Ba$_{2}$F$_{6}$ORu (space group Cc, No. 9) by r2SCAN meta-GGA -> splitting of the top two valence bands 0.00 eV